Task: estimate the r²SCAN+rVV10 result for Ag5KSe (Cmcm).
Answer: unit cell volume (Z = 4) 566.4 Å³ and volume per atom 20.23 Å³

Q: What does vdW-DF-cx give for TlMgO6Br (P312)?
A: The unit cell volume is 108.2 Å³ and the number of formula units Z is 1.

Q: What does DFT (r2SCAN) give for Sn5In7 (Pmm2)?
A: The unit cell volume (12 atoms) is 323.4 Å³.

Q: What does r²SCAN+rVV10 give for Nb2Te5 (Cmcm)?
A: The unit cell volume is 2395 Å³, the number of formula units Z is 12 and the volume per atom is 28.51 Å³.

Task: estimate the PET-OMat-S (machine-learned potential) result for MgHg3Se4 (R3m).
Answer: unit cell volume (hexagonal axes) 715.4 Å³ and number of formula units Z 3

Q: What does DFT (r2SCAN) give for Ga3As2Sb (P2/m)?
A: The unit cell volume is 246.4 Å³ and the number of formula units Z is 2.

Task: estimate the r²SCANh result for SiH2S3 (Cmc21).
Answer: unit cell volume (Z = 4) 465.8 Å³

Q: What does MACE-MPA-0 (machine-learned potential) give for ScFe6Ge6 (P6/mmm) (remark: not the ground state)?
A: The unit cell volume is 179.5 Å³, the number of atoms in the cell is 13 and the volume per atom is 13.81 Å³.

Q: What does PET-OMat-S (machine-learned potential) give for AlGaInP3 (Pmm2)?
A: The unit cell volume (12 atoms) is 271.0 Å³.

Q: What does DFT-PBEsol give for B2 YZn (Pm-3m)?
A: The unit cell volume (Z = 1) is 43.66 Å³.

Task: estimate the MACE-MPA-0 (machine-learned potential) result for AlCo (R-3m).
Answer: unit cell volume (hexagonal axes) 73.17 Å³ and number of formula units Z 3

Task: estimate the DFT (r2SCAN) result for YGG (YGG).
Answer: unit cell volume 1853 Å³, number of atoms in the cell 160 and volume per atom 11.58 Å³

Q: What does r²SCAN+rVV10 give for LaBa2O3 (Immm)?
A: The unit cell volume is 231.6 Å³ and the number of formula units Z is 2.

Q: What does LAK give for LaB6 (Pm-3m)?
A: The unit cell volume is 72.47 Å³ and the number of formula units Z is 1.

Task: estimate the hybrid DFT (HSE06) result for RuLaBa2O6 (R-3) (remark: not the ground state).
Answer: unit cell volume (hexagonal axes) 465.6 Å³, number of formula units Z 3 and volume per atom 15.52 Å³

Q: What does OFR2 give for TiCuAl2 (P4/mmm)?
A: The unit cell volume (4 atoms) is 57.16 Å³ and the volume per atom is 14.29 Å³.

Task: estimate the DFT (r2SCAN) result for Mg4Au3 (I4/mmm).
Answer: unit cell volume 251.0 Å³, number of formula units Z 2 and volume per atom 17.93 Å³

Q: What does DFT (r2SCAN) give for RhCs2H5 (P4/mmm)?
A: The unit cell volume (Z = 1) is 160.8 Å³.

Q: What does mBEEF give for Sr2P2O5 (Immm)?
A: The unit cell volume is 356.2 Å³ and the number of atoms in the cell is 18.

Task: estimate the DFT (r2SCAN) result for lithium rubidium molybdate (RbLiMoO4) (Cc).
Answer: unit cell volume (Z = 4) 516.0 Å³

Task: estimate the r²SCAN+rVV10 result for NiTaF6 (Fm-3m) (remark: doubtful).
Answer: unit cell volume 507.8 Å³ and number of atoms in the cell 32

Q: What does optB88-vdW give for HgS (P63mc)?
A: The unit cell volume is 328.1 Å³ and the number of formula units Z is 6.

Task: estimate the SevenNet-l3i5 (machine-learned potential) result for Al2In4N3Sb3 (Cm).
Answer: unit cell volume 519.9 Å³ and number of atoms in the cell 24

Q: What does DFT (r2SCAN) give for W2B3 (Imm2)?
A: The unit cell volume (10 atoms) is 97.00 Å³.